compound	space group	theory	remark	result
trigonal AgRhS2	P-3m1	SG4	-	unit cell volume (Z = 1) 65.79 Å³
ilmenite-type CuVO3	R-3	r²SCAN+rVV10	-	unit cell volume (hexagonal axes, 30 atoms) 292.5 Å³
cubic platinum	Fm-3m	EAM (force field)	-	unit cell volume (4 atoms) 60.24 Å³
rhombohedral Li2GeTeO6	R3	PET-OMat-S (machine-learned potential)	-	unit cell volume (hexagonal axes, 30 atoms) 293.2 Å³
tetragonal KAgSe	P4/nmm	r²SCAN+rVV10	-	unit cell volume (Z = 2) 152.3 Å³
triclinic La6Pt5Cu	P-1	r²SCAN	-	unit cell volume 299.6 Å³; number of atoms in the cell 12
beta-cuprous iodide	P-3m1	HSE06+D3	-	unit cell volume (Z = 2) 101.3 Å³
cubic CdMgAuSn	F-43m	GGA-PBEsol	-	unit cell volume 329.4 Å³; number of formula units Z 4; volume per atom 20.59 Å³
GeTiO3	R-3	vdW-DF2	-	unit cell volume (hexagonal axes) 453.5 Å³; number of atoms in the cell 30; volume per atom 15.12 Å³
rhombohedral Pb3ZnTe4	R-3m	GFN1-xTB (tight binding)	-	unit cell volume (hexagonal axes) 689.4 Å³; number of atoms in the cell 24
SmPd2Al3	P6/mmm	LDA	-	unit cell volume (6 atoms) 102.2 Å³
orthorhombic Li5Sc3	Cmmm	HSE	-	unit cell volume (16 atoms) 342.7 Å³
L10 CoPt	-	EAM (force field)	-	unit cell volume (2 atoms) 25.76 Å³
triclinic TaTe2Br6	P-1	r²SCAN+rVV10	-	unit cell volume 586.1 Å³; number of formula units Z 2
orthorhombic ZrIrSi	Pnma	MACE-MPA-0 (machine-learned potential)	-	unit cell volume 196.3 Å³; number of atoms in the cell 12
monoclinic Cd3SnPb2As3Sb3	Cm	PET-OMat-S (machine-learned potential)	-	unit cell volume 810.8 Å³; number of formula units Z 2
CdHgSTe	R3m	GGA-PBE	-	unit cell volume (hexagonal axes) 378.3 Å³; number of atoms in the cell 12
Al2InP3	P6322	GFN1-xTB (tight binding)	-	unit cell volume (12 atoms) 223.4 Å³
tetragonal carbon diselenide	P4_2/mnm	rVV10	-	unit cell volume 177.1 Å³; number of atoms in the cell 6
trigonal TaMoSi2C4	P3m1	r²SCAN	-	unit cell volume 94.77 Å³; number of atoms in the cell 8; volume per atom 11.85 Å³
hexagonal V4In3	P6/mmm	GGA-PBEsol	not the ground state; doubtful	unit cell volume (Z = 1) 119.0 Å³
hexagonal Pd2Na	P6_3/mmc	GGA-PBE	-	unit cell volume 439.5 Å³; number of formula units Z 8; volume per atom 18.31 Å³
Sc2GeSe4	Fd-3m	GAM	-	unit cell volume (Z = 8) 1529 Å³; volume per atom 27.30 Å³
monoclinic Au2Ga2Se3Te	C2	SOGGA	-	unit cell volume 392.5 Å³; number of formula units Z 2